Calculated properties

We ran r2SCAN meta-GGA on an InPd6Ti(101) slab [P4/mmm, tetragonal] (terminated by half a layer of PdIn, with 2 Pd beneath) and found that its half the trace of the surface stress tensor (tensile positive) is 1.5 N/m.
We ran r2SCAN meta-GGA on Pt2Ta [Cmcm, orthorhombic] (temperature: 600 K) and found that its cubic force at classical thermal amplitudes (% of harmonic) is 24, its percentage contribution of four-phonon processes to the scattering of heat-carrying phonons is 18 and its Wigner coherence term as a percentage of total κ_L is 16.